First-principles data

LaCu2Ga2 [I4/mmm] was studied in r2SCAN meta-GGA, where its Cu–Cu nearest-neighbor distance equals 2.50 Å, its closest Cu–Ga contact distance equals 2.50 Å and its closest La–Cu contact distance equals 3.22 Å.